MoGaB (space group No. 141); PBEsol, quasi-harmonic to first order, at constant pressure, with the electrons' part, if any; heat capacity at constant pressure at 300 K by PBEsol 62.1 J/(mol K)
RbCuTe (space group No. 194); PBEsol, quasi-harmonic to first order, at constant pressure; heat capacity at constant pressure at 300 K by PBEsol 75.0 J/(mol K)